Simulation summary

Calculations on Cs3CoCl5 (space group I4/mcm) with r2SCAN+U+rVV10 shifted to the HSE06 gap yield an energy at which direct absorption first reaches 1 per micrometre of 4.74 eV, a computed absorption onset energy minus bandgap of 0.10 eV, an energy at which direct absorption first reaches 10 per micrometre of 5.87 eV, an absorption coefficient at 589 nm from direct transitions of 0.00 per μm and an ideal solar cell efficiency for a 0.5 μm thick absorber with direct absorption only of 0.0 %.
Calculations on PuPdPb (space group P63/mmc) with DFT (r2SCAN) yield an E_form of -0.6 eV per atom.
Calculations on an interstitial hydrogen atom (H_i) in Ba4TiSb4 (space group #137) with r2SCAN+rVV10 with HSE06 band edges yield a 0–0 transition energy for hole capture starting from charge state 0 of 0.69 eV, a reorganisation energy λ for hole capture by a centre of charge 0 of 0.22 eV, an average phonon energy for hole capture in charge state 0 of 22 meV, a HR factor S, lower limit (h⁺ capture, charge state 0) of 9.9, a classical NMP hole-capture barrier (initial charge state 0) of 0.25 eV and a peak emission energy Eem for hole capture at charge 0 (if radiative) of 0.47 eV.
With r2SCAN+U+rVV10, we obtain for Rb3K3CrI8 (space group #12) an atomic volume of 47 Å³ per atom.
Calculations on D022 NbGa3(112)/rock-salt NdN(100) with r2SCAN+rVV10 yield a minimum atom–atom distance between film and substrate of 2.00 Å and an interfacial dipole shift of 1.76 eV.
Calculations on Ni3B (space group #82) with DFT (r2SCAN) yield an E_form of -0.2 eV per atom. Experimentally, Ni3B (orthorhombic, Pnma) has a formation enthalpy of -0.23 eV/atom (298 K).
Calculations on Rh4PtB2 (space group Ima2) with DFT (r2SCAN) yield a shortest Rh–B bond length of 2.06 Å and a shortest Pt–B bond length of 2.18 Å.
Calculations on monolayer PtSe2 on W(111) with r2SCAN+rVV10 with HSE06 band edges (remark: the sheet didn't stay whole; this method failed a lab check: a barrier's change between two contacts, against spectra) yield a barrier height ΦBn of 1.568 eV and a barrier height ΦBp of 0.173 eV.
With r2SCAN+rVV10, we obtain for Sr4NpN4 (space group #12) a shortest Np–N bond length of 2.00 Å and a shortest Sr–N bond length of 2.52 Å.
With r2SCAN+U, we obtain for LiMn3(HSeO3)6(SeO3)2 (space group #148) a Curie point temperature of 31 K, a T_MFA of 42 K, a Curie–Weiss θ of 42 K, a magnon bandwidth of 8.2 meV, a stiffness constant D in the magnon dispersion E = Dq² of 29 meV Å² and a magnetic exchange stiffness (Aex) of 0.26 pJ/m.
With r2SCAN with spin–orbit coupling, we obtain for electrons in RbSc(SeO3)2 (space group P63mc) a Seebeck coefficient at 600 K and a carrier concentration of 1e+18 cm⁻³ of -792 uV/K, a Seebeck coefficient at 600 K and a carrier concentration of 1e+19 cm⁻³ of -593 uV/K, a Seebeck coefficient at 600 K and a carrier concentration of 1e+20 cm⁻³ of -395 uV/K and a Seebeck coefficient at 600 K and a carrier concentration of 1e+21 cm⁻³ of -198 uV/K.
Calculations on Mn2Pd4Cu3 (space group C2/m) with DFT (r2SCAN) yield an atomic volume of 14 Å³ per atom.
With r2SCAN+rVV10, we obtain for an amorphous solid of 7.1% H, 92.9% Si by atoms, at 2.4 g/cm³ (remark: a learned potential made the glass) a pressure P of 3.6 GPa.
Calculations on Nb(PF6)F4 (space group P-1) with r2SCAN+rVV10 yield a formation energy relative to the convex hull of 36 meV/atom, an E_coh of 4.66 eV per atom and a mass density of 3.31 g/cm^3.
With r2SCAN shifted to the HSE06 gap, we obtain for NaZnAs (space group P4/nmm) a refractive index extrapolated to infinite wavelength of 3.06, a high-frequency dielectric constant ε∞ of 9.36, a n(589 nm) of 3.58, a Δn(λ → ∞) of 0.203, a refractive-index anisotropy at 589 nm of 0.263 and an energy at which direct absorption first reaches 1 per micrometre of 1.39 eV.
With DFT (r2SCAN), we obtain for GdAuZn2 (space group Cmcm) a μ0M of 1.17 T and a spin polarization at the Fermi level of 6 %.